CrMn7Ca7SrO21 in P1, triclinic; r²SCAN+U; calculated Eg (insulating spin channel) 1.80 eV